First-principles data

Ni5IrGe3 in Amm2
functional: MACE-MPA-0 (machine-learned potential)
volume of the conventional unit cell: 224.0 Å³
number of formula units Z: 2

Hf4V2Ge5 in Ibam, #72
functional: r2SCAN
unit-cell volume: 737.9 Å³
number of formula units Z: 4

cassiterite (SnO2)
functional: r2SCAN
unit-cell volume: 72.87 Å³
number of formula units Z: 2

NaHgTlBi in Pmmm
functional: r2SCAN
conventional cell volume (Z = 1): 109.6 Å³